| formula | symmetry | functional | remark | result |
|---|---|---|---|---|
| HgReO3 | I4mm | r2SCAN+rVV10 | - | unit cell volume (40 atoms) 646.0 Å³; volume per atom 16.15 Å³ |
| GaIn2Mg6 | P-62m | r²SCAN | - | cell volume V (9 atoms) 195.6 Å³ |
| CS2Sc6Se3 | C2/m | r²SCAN | - | cell volume V (Z = 2) 437.0 Å³; volume per atom 18.21 Å³ |
| Nb6Ta | I4/mmm | r²SCAN | - | volume of the unit cell (14 atoms) 252.4 Å³ |
| PtSc3Zn2 | P-3m1 | PET-OMat-S (machine-learned potential) | - | unit cell volume 110.5 Å³; number of formula units Z 1; volume per atom 18.42 Å³ |
| CuLaMg2P3 | P63/mmc | GGA-PBEsol | - | unit cell volume 303.4 Å³; number of atoms in the cell 14 |
| Ca2CuS4Y | Amm2 | r²SCAN | - | volume of the conventional unit cell (32 atoms) 684.2 Å³ |
| fcc Hf | - | r²SCAN | - | conventional cell volume 89.72 Å³; number of atoms in the cell 4; volume per atom 22.43 Å³ |
| GaIn5Te8 | I-4 | PET-MAD-S 1.6 (machine-learned potential) | - | cell volume (28 atoms) 924.8 Å³ |
| Dy5S5Si | C2/m | r²SCAN | - | cell volume (Z = 2) 521.6 Å³ |
| As2BaMnOTi | Pmmm | GGA-PBEsol | - | unit cell volume 111.5 Å³; number of formula units Z 1 |
| FrLiZnSe2 | I-4m2 | r2SCAN+rVV10 | - | volume of the conventional unit cell 260.4 Å³; number of formula units Z 2 |
| KHgSb | P-6m2 | r2SCAN+rVV10 | - | cell volume V (Z = 1) 102.8 Å³ |
| MnTiO4 | Cmmm | r2SCAN+U | - | volume of the unit cell (Z = 2) 118.4 Å³ |
| AlMgPd2 | P4/mmm | LAK | - | conventional cell volume 61.86 Å³; number of atoms in the cell 4 |
| LuSe4Ta | P-4m2 | SevenNet-0 (machine-learned potential) | - | unit cell volume 139.8 Å³; number of formula units Z 1; volume per atom 23.31 Å³ |
| UPd2Al3 | P6/mmm | HISS | not the ground state; doubtful | unit-cell volume 107.4 Å³; number of atoms in the cell 6 |
| Ge5Sn3 | Pm | MACE-MPA-0+D3(BJ) (machine-learned potential) | - | unit cell volume (16 atoms) 427.6 Å³; volume per atom 26.72 Å³ |
| Cs4H3F | I4/mmm | r²SCAN | - | unit cell volume 490.7 Å³; number of atoms in the cell 16; volume per atom 30.67 Å³ |
| rhombohedral Ba2BiO6Sb | - | SevenNet-0 (machine-learned potential) | - | volume of the conventional unit cell (hexagonal axes) 487.5 Å³; number of formula units Z 3 |
| Y5Zn3 | P63/mcm | GGA-PBEsol | - | conventional cell volume 393.6 Å³; number of atoms in the cell 16 |
| Cd2Pb2S5Sn | Cm | r²SCAN | - | unit-cell volume 479.0 Å³; number of formula units Z 2 |
| hexagonal B2V | - | GGA-PBEsol | - | cell volume (3 atoms) 22.98 Å³; volume per atom 7.660 Å³ |
| Mn3Si | Fm-3m | HISS | doubtful | volume of the unit cell (Z = 4) 249.4 Å³ |